First-principles data

crystal; symmetry; case; functional; remark; surface energy per unit area [J m-2]
ScCuBe4; Cmmm, no. 65; (010) facet; PBEsol; -; 2.13
CaTiGeO5; C2/c; (100) surface, ending in O over O and CaTiGeO; r²SCAN; -; 0.78
ScPdIn2; C2/m, no. 12; (110) facet, 9.0 Å thick layer; PET-MAD-S 1.6 (machine-learned potential); -; 1.05
CaNi2P4; Fddd; (100) surface, 5.1 Å film; LDA; doubtful: it includes the strain energy of another functional's geometry; 1.06
Ga2V2O7; C2/m, no. 12; (010) facet, 8.5 Å thick layer; LDA; doubtful: it includes the strain energy of another functional's geometry; 1.20
Mo3Ni; Pm-3n, no. 223; (211) facet, NM calculation; r²SCAN; -; 2.83
SrCu2AsSb; P4/nmm, no. 129; (100) facet, 8.8 Å thick layer; OFR2; doubtful: it includes the strain energy of another functional's geometry; 0.76
Al2IrO6; P-31m; (11-22) surface; r²SCAN; -; 1.66
Hf2CdB3; P-3m1, no. 164; (0001) facet; r²SCAN; -; 0.95
SrB4S7; Pmn2_1, no. 31; (010) facet; r²SCAN; -; 0.42
Mg8Zn8Sn8Ge8AsN31; P1, no. 1; (101) facet; r²SCAN; may be polar; 1.55
GaAlP2; R3m, no. 160; (11-20) facet; r²SCAN; -; 0.98
MgAlIrS4; Imma, no. 74; (001) facet; r²SCAN; may be polar; 0.89
CsRbTlSb; Imm2, no. 44; (100) facet, 6.9 Å thick layer; PET-OMat-S (machine-learned potential); -; 0.20
HfNb5C4; C2/m; (001) surface, ending in half a plane of Nb over Nb and C; r²SCAN; -; 2.75
Al3O3(PO4); R3m; (10-11) surface; r²SCAN; may be polar; 2.01
Pb3Hf2O10; Pbcn; (210) surface; r²SCAN; -; 1.31
CrN2; P6_3/mmc, no. 194; (11-23) facet, NM calculation; r²SCAN; -; 2.92
Ca2GeS4; Fddd, no. 70; (010) facet, 12.1 Å thick layer; PBEsol; -; 0.61
MgMo3B8; C2/m, no. 12; (110) facet; r²SCAN; -; 1.74
Mn2Fe5; P-1; (001) surface; r²SCAN; -; 2.22
Zr5CuBi3; P6_3/mcm, no. 193; (10-10) facet, outermost layer Bi, subsurface Zr; r²SCAN; -; 1.03
Cu2SiS3; Cmc2_1, no. 36; (010) facet; r²SCAN; -; 0.40
CsClF6; R-3, no. 148; (11-20) facet, 7.9 Å thick layer; PBEsol; -; 0.05